La2Ru3Ni (R-3m, No. 166), La-site Hf (Hf_La), 1/8 substitution by BEEF-vdW => DOS within ~0.4 eV of E_F 0.958 states/eV per atom
Ti3Nb3Al2C4 (P-3m1, No. 164) by r2SCAN => DOS within ~0.4 eV of E_F 0.299 states/eV per atom
VPd6Cu5 (C2/m, No. 12) by r2SCAN => DOS within ~0.4 eV of E_F 0.576 states/eV per atom
Ba2Ag3In4Ga (C222, No. 21) by HSE06 => DOS within ~0.4 eV of E_F 0.476 states/eV per atom